| compound | space group | theory | minimum optical phonon frequency ω$_{min}$ at the Γ point (imaginary modes negative) [cm-1] |
|---|---|---|---|
| HfNiSi₃Zr | #38 | DFT-r2SCAN | 105.8 |